{"formula": "spinel magnesium thiochromite", "xc": "r2SCAN", "electric field gradient V_zz at Mg [×10²¹ V/m²]": 0.00, "electric field gradient V_zz at Cr [×10²¹ V/m²]": -1.06, "quadrupole asymmetry parameter for chromium": 0.00, "absolute value of eQV_zz/h at the chromium nucleus [MHz]": 3.86, "highest ν_NQR(Cr) [MHz]": 1.93, "electric field gradient V_zz at S [×10²¹ V/m²]": -0.79}
{"formula": "Ba₃Pt₂O₉", "sg": "R3̄c", "xc": "r2SCAN", "remark": "metallic, and in good metals electrons carry most of the heat", "ratio of bulk modulus to shear modulus": 2.33, "speed of longitudinal sound waves [km s⁻¹]": 4.15, "transverse speed of sound [km s⁻¹]": 2.17, "average sound speed v_avg [km s⁻¹]": 2.43, "Debye characteristic temperature [K]": 297, "minimum lattice thermal conductivity κ_min [W/(m K)]": 0.80}
{"formula": "Ba₄SiAs₄", "sg": "P4̄3n", "xc": "r2SCAN+rVV10", "highest phonon frequency ω_max [1/cm]": 349, "average phonon frequency ⟨ω⟩ [1/cm]": 127, "Debye temperature from the first moment of the phonon density of states [K]": 243, "largest gap in the vibrational density of states (VDOS) [1/cm]": 125, "vibrational energy at 0 K [meV/atom]": 23.6, "constant-volume specific heat capacity at 298 K [J/(g K)]": 0.245}
{"formula": "PtP₂O₆", "sg": "Pmna", "case": "at 300 K", "xc": "r2SCAN", "cutoff frequency for 50% of the phonon heat transport [1/cm]": 64, "cutoff frequency for 90% of the phonon heat transport [1/cm]": 170}
{"formula": "TlZnCrF₆", "sg": "P312", "xc": "r2SCAN+U", "magnitude of m_s(Cr) with SOC [Bohr magnetons]": 2.42, "total spin moment M_spin with spin–orbit coupling (SOC) [μB per formula unit]": 3.00}
{"formula": "Hf4InC2Bi", "sg": "P-6m2", "xc": "r2SCAN", "D(E_F) with spin-orbit interaction [per eV per atom]": 0.26}
{"formula": "CaY₂InO", "sg": "P4/mmm", "xc": "r2SCAN", "lightness (L*)": 79, "CIELAB a*": -4, "b*": 6, "C* (CIELAB color)": 7}
{"formula": "Rb₂MgTe₂", "sg": "Ibam", "xc": "r2SCAN+rVV10", "root-mean-square displacement of rubidium atoms along a at 298 K [Å]": 0.183, "root-mean-square displacement of rubidium atoms along b at 298 K [Å]": 0.176, "root-mean-square displacement of rubidium along the c axis at 298 K [Å]": 0.173, "root-mean-square displacement of magnesium atoms along a at 298 K [Å]": 0.149, "root-mean-square displacement of magnesium atoms along b at 298 K [Å]": 0.153, "root-mean-square displacement of magnesium along the c axis at 298 K [Å]": 0.134}
{"formula": "CaMg₈Ni₄", "sg": "I4/mmm", "xc": "r2SCAN", "ε_2 at 3 eV excluding the intraband (Drude) term": 8.4, "ε_2 at 5 eV excluding the intraband (Drude) term": 3.5}
{"formula": "Aurivillius-phase lead bismuth niobate", "sg": "Cmc2₁", "xc": "r2SCAN", "maximum squared thickness-shear coupling factor [%]": 79.4, "largest effective transverse piezoelectric coefficient of a clamped film [C m⁻²]": 8.28, "(e_31,f²/ε)_max [GPa]": 42.9}
{"formula": "AgAlTeS", "sg": "Cc", "case": "(010) surface plane, Ag termination above Te, from the bulk band edges", "xc": "HSE06", "surface ionization energy [eV]": 6.03}
{"formula": "amorphous AlSiON (38.7 at.% Al, 2 at.% Si, 53.3 at.% O and 5.9 at.% N)", "xc": "r2SCAN with HSE06's shift", "remark": "a learned potential made the glass", "computed Tauc band gap [eV]": 5.199, "refractive index at 633 nm": 1.715}
{"formula": "m-hafnium dioxide", "case": "Si-on-Hf substitution neighboring a C-on-O substitution (Si_Hf–C_O)", "xc": "HSE06", "remark": "shallow levels aren't counted", "lowest stable charge state q_min [e]": -2}
{"formula": "La₄PtAg₃", "sg": "Pmm2", "xc": "r2SCAN", "unscreened plasma frequency [eV]": 3.25, "root mean square (RMS) electron velocity on the Fermi surface [×10⁵ m/s]": 3.52, "electrical resistivity times electron MFP [×10⁻¹⁶ Ω m²]": 17.5, "minimum plasma frequency [eV]": 2.85, "maximum Drude plasma frequency [eV]": 3.57, "resistivity × MFP along the best axis [×10⁻¹⁶ Ω m²]": 14.9}
{"formula": "LiAlGeSe4", "sg": "I-4", "xc": "r2SCAN", "ρ [g/cm³]": 4.02, "energy above the lowest-energy combination of other phases [meV/atom]": 15, "cohesion energy [eV/atom]": 3.58}
{"formula": "potassium octafluorotantalate(V)", "sg": "P6₃mc", "xc": "r2SCAN", "convex hull distance ΔE_hull [meV/atom]": 0.0, "cohesion energy [eV/atom]": 4.85, "ρ [g/cm³]": 4.09, "ΔE_f with SOC [eV/atom]": -3.391}